At the DFT (PBEsol) level, Hf5Zn3 (P4/mmm) shows a unit cell volume (8 atoms) of 148.4 Å³. According to r2SCAN meta-GGA, ordered MgTe0.25S0.75 (Cm) has a unit cell volume of 402.4 Å³, a number of atoms in the cell of 16 and a volume per atom of 25.15 Å³. According to SevenNet-0 (machine-learned potential), CaPb2S3 (P-3m1) has a unit-cell volume (6 atoms) of 155.5 Å³ and a volume per atom of 25.91 Å³. At the DFT (PBEsol) level, MnRuP4 (P2/m) shows a unit-cell volume (6 atoms) of 81.74 Å³. According to MS-PBEl, AuAlTe2 (R-3m) has a volume of the unit cell (hexagonal axes, Z = 3) of 359.6 Å³. According to HSE06 hybrid DFT, Ba2Mg2Al5Ga (C222) has a unit cell volume of 497.7 Å³, a number of formula units Z of 2 and a volume per atom of 24.88 Å³. At the r2SCAN meta-GGA level, CO2 (C2/c) shows a conventional cell volume of 331.1 Å³, a number of formula units Z of 16 and a volume per atom of 6.897 Å³. According to r²SCAN+rVV10, NaSrTiRuO6 (C2/m) has a unit cell volume (Z = 4) of 458.4 Å³.